DFT results

RbK2NpF6 (space group P2_1/c) by r²SCAN => E(VB) − E(VB−1) in the spin channel of the valence-band maximum 0.00 eV
Ca3Al3N5 (space group P-1) by r²SCAN => static dielectric constant 16.2
Na2Si2O5 (space group P21/c), (001) surface, ending in Na over NaO by r²SCAN => half the trace of the surface stress tensor (tensile positive) 0.1 N/m
Ca6Pt5Au (space group Immm) by r²SCAN => imaginary part of the dielectric constant due to interband transitions at 0.5 eV 15, imaginary part of the dielectric constant due to interband transitions at 0.75 eV 22, imaginary part of the dielectric constant due to interband transitions at 1 eV 38, imaginary part of the dielectric constant due to interband transitions at 1.25 eV 52, imaginary part of the dielectric constant due to interband transitions at 1.5 eV 39, imaginary part of the dielectric constant due to interband transitions at 2 eV 14
CaMg4Si3 (space group P4/mmm), (100) surface, ending in Mg2Si2 over CaMg2Si and, on the other side, ending in CaMg2Si over Mg2Si2 by r²SCAN => mean surface excess energy per unit area 0.96 J/m^2, mean direction-averaged surface stress (tensile positive) 0.6 N/m
PbCdF6 (space group R-3) by r²SCAN => elastic stiffness constant C11 29.4 GPa, elastic stiffness constant C12 2.2 GPa, elastic stiffness constant C13 20.1 GPa, elastic stiffness constant C33 51.9 GPa, elastic stiffness constant C44 27.7 GPa, elastic stiffness constant C14 -12.1 GPa
ordered Rb0.5K0.5SbS2 (space group C2), recoil-free γ-ray resonance absorption by antimony-121 by r²SCAN+rVV10 => average isomer shift relative to InSb -3.96 mm/s
SiTe (space group Fm-3m) by r²SCAN+rVV10 => volumetric mass density 5.42 g/cm^3, energy relative to the most stable decomposition products 333 meV atom⁻¹, energy of cohesion 3.41 eV atom⁻¹, N(E_F) 0.21 per eV per atom